Calculations on p-type conduction in PbZrO4 (space group I41md, No. 109) with HSE06 + spin-orbit coupling yield a Seebeck coefficient α for a doping density of 1e+18/cm³ at 900 K of 759 μV/K, a Seebeck coefficient α for a doping density of 1e+19/cm³ at 900 K of 561 μV/K, a Seebeck coefficient α for a doping density of 1e+20/cm³ at 900 K of 366 μV/K and a Seebeck coefficient α for a doping density of 1e+21/cm³ at 900 K of 199 μV/K.
Calculations on n-type carriers in La3RhO6 (space group R-3, No. 148) with r2SCAN + spin-orbit coupling (remark: The electrons are so heavy that they may hop rather than move in bands, which the calculation assumes) yield a Seebeck coefficient α for a doping density of 1e+18/cm³ at 900 K of -812 μV/K, a Seebeck coefficient α for a doping density of 1e+19/cm³ at 900 K of -619 μV/K, a Seebeck coefficient α for a doping density of 1e+20/cm³ at 900 K of -420 μV/K and a Seebeck coefficient α for a doping density of 1e+21/cm³ at 900 K of -216 μV/K.
Calculations on electrons in chalcopyrite ZnGeSb2 (space group I-42d) with HSE06 + spin-orbit coupling yield a Seebeck coefficient α for a doping density of 1e+18/cm³ at 900 K of -228 μV/K, a Seebeck coefficient α for a doping density of 1e+19/cm³ at 900 K of -381 μV/K, a Seebeck coefficient α for a doping density of 1e+20/cm³ at 900 K of -227 μV/K and a Seebeck coefficient α for a doping density of 1e+21/cm³ at 900 K of -92 μV/K.
Calculations on holes in PrPdP (space group P63/mmc) with r2SCAN + spin-orbit coupling (remark: The undoped crystal's own electrons and holes change the coefficient by 10 μV/K or more up to 10²¹ per cm³ at 300 K, up to 10²¹ at 600 K and up to 10²¹ at 900 K, and the second set's often at heavier doping and lower temperature too. Those values, of which some even have their sign reversed, hang on the overlap, and on giving electrons and holes the same relaxation time. r2SCAN can close a real gap. In the DFT code and without spin-orbit coupling, HSE06 gives these bands no gap) yield a Seebeck coefficient α for a doping density of 1e+18/cm³ at 900 K of -14 μV/K, a Seebeck coefficient α for a doping density of 1e+19/cm³ at 900 K of -14 μV/K, a Seebeck coefficient α for a doping density of 1e+20/cm³ at 900 K of -13 μV/K and a Seebeck coefficient α for a doping density of 1e+21/cm³ at 900 K of -8 μV/K.